DFT results

Cl_O in Hg2GeO4 (Fddd) was studied in HSE06, where its (1+/0) level relative to the valence band maximum equals 2.24 eV and its donor ionization energy (1+/0) equals 0.04 eV.